DFT results

Compound, Symmetry, Functional, Result
B2 NiTi, Pm-3m, DFT (PBEsol), cell volume (2 atoms) 26.14 Å³
Hf1 Ni2 Si2, I4/mmm, r2SCAN meta-GGA, conventional cell volume (Z = 2) 133.5 Å³; volume per atom 13.35 Å³